DFT results

Within HSE, MnMo$_5$ intermetallic (Cmmm, No. 65) (remark: not the ground state) is found to have a unit cell volume of 184.3 Å³ and a number of formula units Z of 2.
Within r²SCAN, ZnGa$_2$SiO$_6$ (P2$_1$/c, No. 14) is found to have a volume of the unit cell (Z = 4) of 407.2 Å³.